[DFT-r2SCAN] Ba3CdTa2O9 (space group P-3m1): highest longitudinal-optic (LO) polar mode frequency = 835 cm^-1
[PBEsol+U] rhombohedral La₂CoMnO₆: highest longitudinal-optic (LO) polar mode frequency = 646 cm^-1
[r2SCAN+U and HSE06] Sr₃Co₂O₄Cl₂ (space group I4/mmm, No. 139): highest longitudinal-optic (LO) polar mode frequency = 593 cm^-1
[DFT-r2SCAN] SrHf₄(AsO₄)₆ (space group R3̄, No. 148): highest longitudinal-optic (LO) polar mode frequency = 1033 cm^-1
[r2SCAN+rVV10 and HSE06] Rb₂CoSe₂ (rubidium cobalt selenide) (space group Ibam, No. 72): highest longitudinal-optic (LO) polar mode frequency = 247 cm^-1
[r2SCAN+U and HSE06] KFeCl₃ (potassium iron chloride) (space group Pnma, No. 62): highest longitudinal-optic (LO) polar mode frequency = 314 cm^-1
[DFT-r2SCAN] intermetallic Ca₂Pb (space group Pnma, No. 62): highest longitudinal-optic (LO) polar mode frequency = 190 cm^-1
[DFT-r2SCAN] SrAu₂S₄ (strontium gold sulfide) (space group I4₁/a, No. 88): highest longitudinal-optic (LO) polar mode frequency = 360 cm^-1
[r2SCAN+U and HSE06] TiNbO₄ (titanium niobium oxide) (space group C2/m, No. 12): highest longitudinal-optic (LO) polar mode frequency = 897 cm^-1
[r2SCAN+U and HSE06] NaGe2VO6 (space group C2/c): highest longitudinal-optic (LO) polar mode frequency = 937 cm^-1
[r2SCAN and r2SCAN+rVV10] Na₄SnSe₄ (sodium tin selenide) (space group P4̄2₁c, No. 114): highest longitudinal-optic (LO) polar mode frequency = 253 cm^-1
[r2SCAN and r2SCAN+rVV10] Ba5OS4 (space group I4): highest longitudinal-optic (LO) polar mode frequency = 307 cm^-1
[DFT-r2SCAN] double perovskite Ca₂GaTaO₆: highest longitudinal-optic (LO) polar mode frequency = 756 cm^-1
[DFT-r2SCAN] BaMg(SeO₄)₂ (space group R3̄, No. 148): highest longitudinal-optic (LO) polar mode frequency = 934 cm^-1
[r2SCAN+rVV10 and HSE06] FeN₂F₂ (space group C2/m, No. 12): highest longitudinal-optic (LO) polar mode frequency = 455 cm^-1
[r2SCAN and r2SCAN+rVV10] Ba₄TiP₄ (barium titanium phosphide) (space group P4̄3n, No. 218): highest longitudinal-optic (LO) polar mode frequency = 395 cm^-1
[r2SCAN and r2SCAN+rVV10] vacancy-ordered double perovskite Cs₂TeCl₆: highest longitudinal-optic (LO) polar mode frequency = 290 cm^-1
[DFT-r2SCAN] Zr₆O₁₁ (zirconium oxide) (space group Pmm2, No. 25): highest longitudinal-optic (LO) polar mode frequency = 709 cm^-1
[DFT-r2SCAN] SrSbF₅ (space group Pbcm, No. 57): highest longitudinal-optic (LO) polar mode frequency = 553 cm^-1
[DFT-r2SCAN] intermetallic TaPtGa (space group F4̄3m, No. 216): highest longitudinal-optic (LO) polar mode frequency = 222 cm^-1
[DFT-r2SCAN] Ga3AlN4 (space group Cm): highest longitudinal-optic (LO) polar mode frequency = 796 cm^-1
[r2SCAN and r2SCAN+rVV10] AgZn₂GaTe₄ (silver zinc gallium telluride) (space group I4̄2m, No. 121): highest longitudinal-optic (LO) polar mode frequency = 220 cm^-1
[DFT-r2SCAN] PbGe(PO₄)₂ (space group C2/c, No. 15): highest longitudinal-optic (LO) polar mode frequency = 1220 cm^-1
[r2SCAN+U and HSE06] BaCoRhO₆ (barium cobalt rhodium oxide) (space group P1, No. 1): highest longitudinal-optic (LO) polar mode frequency = 681 cm^-1
[r2SCAN+U+rVV10 and HSE06] CoSb₂S₂O₄F₁₂ (space group P1̄, No. 2): highest longitudinal-optic (LO) polar mode frequency = 1334 cm^-1
[DFT-r2SCAN] PbBAsO₅ (space group P3₁, No. 144): highest longitudinal-optic (LO) polar mode frequency = 1128 cm^-1
[DFT-r2SCAN] Na₂GeS₃ (space group P2₁/c, No. 14): highest longitudinal-optic (LO) polar mode frequency = 453 cm^-1
[DFT-r2SCAN] LaV3O9 (space group C2221): highest longitudinal-optic (LO) polar mode frequency = 1039 cm^-1
[DFT-r2SCAN] AgBi₂VO₆ (silver bismuth vanadium oxide) (space group R3, No. 146): highest longitudinal-optic (LO) polar mode frequency = 740 cm^-1
[r2SCAN and r2SCAN+rVV10] BiAlSe₃ (bismuth aluminum selenide) (space group Ama2, No. 40): highest longitudinal-optic (LO) polar mode frequency = 426 cm^-1
[DFT-r2SCAN] Si₅O(PO₄)₆ (space group R3̄, No. 148): highest longitudinal-optic (LO) polar mode frequency = 1320 cm^-1
[DFT-r2SCAN] Sn₂O(CN₂) (space group Pccn, No. 56): highest longitudinal-optic (LO) polar mode frequency = 2170 cm^-1